We ran DFT (r2SCAN) on SrZnO (Pbcm) and found that its unit cell volume is 1190 Å³ and its number of atoms in the cell is 72.